1. Cm3Si2S8I (space group C2/c): r2SCAN sizes of spin moments (with spin-orbit coupling, Cm) 6.61 μB, net spin moment (with spin-orbit coupling) 6.84 μB per formula unit
2. La2Mg4FePt (space group Amm2): r2SCAN sizes of spin moments (with spin-orbit coupling, Fe) 2.73 μB, net spin moment (with spin-orbit coupling) 2.18 μB per formula unit
3. RbCa2NpBr8 (space group P2/m): r2SCAN+rVV10 sizes of spin moments (with spin-orbit coupling, Np) 3.63 μB
4. Ba3Ce2NpN6 (space group C2/m): r2SCAN sizes of spin moments (with spin-orbit coupling, Ce) 0.40 μB, sizes of spin moments (with spin-orbit coupling, Np) 1.11 μB, net spin moment (with spin-orbit coupling) 2.25 μB per formula unit
5. K3Pu2ZrSe6 (space group C2/m): r2SCAN+rVV10 sizes of spin moments (with spin-orbit coupling, Pu) 4.78 μB, sizes of spin moments (with spin-orbit coupling, Zr) 0.30 μB, net spin moment (with spin-orbit coupling) 10.68 μB per formula unit
6. Tl2CuCrSe4 (space group C2/c): r2SCAN+rVV10 sizes of spin moments (with spin-orbit coupling, Cr) 1.58 μB, net spin moment (with spin-orbit coupling) 1.00 μB per formula unit
7. AlVSbO6 (space group P42nm): r2SCAN+U sizes of spin moments (with spin-orbit coupling, V) 0.82 μB
8. Sr2ScIrO6 (space group C2/m): r2SCAN sizes of spin moments (with spin-orbit coupling, Ir) 0.73 μB, net spin moment (with spin-orbit coupling) 1.75 μB per formula unit
9. MnCu5Au6 (space group P2/m): r2SCAN sizes of spin moments (with spin-orbit coupling, Mn) 4.18 μB
10. Mg2TiAu3 (space group P4/mmm): r2SCAN sizes of spin moments (with spin-orbit coupling, Ti) 0.82 μB
11. Fr2LiCoF6 (space group C2/m): r2SCAN+U sizes of spin moments (with spin-orbit coupling, Co) 3.12 μB, sizes of spin moments (with spin-orbit coupling, F) 0.10 μB
12. Sc4MnPt5 (space group P4/mmm): r2SCAN sizes of spin moments (with spin-orbit coupling, Mn) 4.20 μB, net spin moment (with spin-orbit coupling) 4.82 μB per formula unit
13. HgNiCoF6 (space group P-31c): r2SCAN+U sizes of spin moments (with spin-orbit coupling, Ni) 1.74 μB, sizes of spin moments (with spin-orbit coupling, Co) 2.64 μB, net spin moment (with spin-orbit coupling) 1.00 μB per formula unit
14. FeTaSe4 (space group P2/m): r2SCAN+rVV10 sizes of spin moments (with spin-orbit coupling, Fe) 3.56 μB, net spin moment (with spin-orbit coupling) 0.11 μB per formula unit
15. CoPt2Al4 (space group R-3m): r2SCAN sizes of spin moments (with spin-orbit coupling, Co) 0.90 μB
16. La3AlSn (space group C2/m): r2SCAN sizes of spin moments (with spin-orbit coupling, La) 0.15 μB, net spin moment (with spin-orbit coupling) 1.16 μB per formula unit